Calculated properties

formula	space group	system	theory	result
CdBeS₂	I4̄2d	Cd antisite on the S site (Cd_S), at the allowed chemical potentials that minimize its formation energy	r²SCAN with HSE06 band edges	energy of defect formation with the Fermi level at the gap centre 2.38 eV
Ba₃AlSb₃	Cmce	-	r²SCAN+rVV10	occupied Sb 5p band center relative to the valence band maximum -1.33 eV
Rb₂ZrCl₂F₄	C2/m	-	HSE06 hybrid DFT	computed energy gap 6.7 eV
Ba3AsP2	P-62m	-	HSE06 hybrid DFT	computed energy gap 1.3 eV
wurtzite MgTe	-	conduction electrons	HSE06 + SOC	thermoelectric power at 300 K and a carrier density of 1e+18 cm⁻³ -278 uV/K; thermoelectric power at 300 K and a carrier density of 1e+19 cm⁻³ -110 uV/K; thermoelectric power at 300 K and a carrier density of 1e+20 cm⁻³ -35 uV/K
RbCeMgCl₆	P3̄1c	-	r²SCAN+U	ΔEf -2.4 eV per atom
MgAlGe	Pnma	-	r2SCAN meta-GGA	aluminum 3p density of states at the Fermi energy per eV per aluminum atom 0.20; germanium 4s density of states at the Fermi energy per eV per germanium atom 0.068; germanium 4p density of states at the Fermi energy per eV per germanium atom 0.14
MgZr(BO3)2	R-3	temperature: 300, mass of: Zr, mass: 24.3	Boltzmann equation in r²SCAN, with Zr's mass set to 24.3	wave-like tunneling fraction of the lattice thermal conductivity at 300 K from the Boltzmann transport equation in r2SCAN with the mass of one element altered 2.66 %; 4-phonon to total scattering rate ratio τ_4ph⁻¹/τ_tot⁻¹ for heat-carrying modes with one element's mass rescaled (phonon BTE, r2SCAN, 300 K) 5.6 %; phonon MFP at 50% κL accumulation at 300 K from the r2SCAN BTE with the atomic mass of one element modified 25.2 nm; κph,a (300 K, r2SCAN BTE, modified mass for one atomic species) 15.02 W/m-K; κl,b (300 K, BTE, r2SCAN, mass substitution on one element) 15.02 W/m-K; phonon thermal conductivity in the c direction at 300 K from the BTE with r2SCAN force constants and one element assigned a different mass 11.89 W/m-K
Ni2Sc2O7	Fd-3m	(110) surface, ending in half a plane of O over half a plane of NiSc, half a plane of O and NiScO3, from the bulk band edges	HSE06 hybrid DFT	surface ionization potential 7.5 eV
ThRe4P2	Cmmm	-	r2SCAN meta-GGA	P 3p electron count per atom (filled states) 3.4; DOS-weighted average of E − EF over occupied P 3p states -5.60 eV
K₃Zn₂MnF₉	P4/mmm	-	r²SCAN+U	magnitude of CQ(Mn) 23.2 MHz; highest nuclear quadrupole resonance frequency of manganese 6.96 MHz
TlCuTcF₆	P312	-	r2SCAN meta-GGA	magnitude of the Tc spin magnetic moment with spin-orbit coupling 1.68 μ_B; total spin magnetization with SOC 2.99 μB per formula unit
TiSnSe₄	C2/m	-	r²SCAN+rVV10	titanium 3d density of states at the Fermi energy per eV per titanium atom 0.21; tin 5s density of states at the Fermi energy per eV per tin atom 0.094; tin 5p density of states at the Fermi energy per eV per tin atom 0.019; selenium 4p density of states at the Fermi energy per eV per selenium atom 0.29
BaSn₂O₂(OH)₂	P2₁/m	conduction electrons	HSE06 + SOC	maximum S²σ/τ at 300 K 7.9 ×10¹⁰ W/(m K² s); maximum S²σ/τ at 600 K 25 ×10¹⁰ W/(m K² s); maximum S²σ/τ at 900 K 44 ×10¹⁰ W/(m K² s)
Pd12AgAl3	P4/mmm	-	r2SCAN meta-GGA	interband part of Im ε(ω) at a photon energy of 3 eV 11; interband part of Im ε(ω) at a photon energy of 5 eV 5.4
K₄SeTe	R3̄m	-	DD-r²SCANH	computed smallest valence-to-conduction band gap at the same k-point 3.826 eV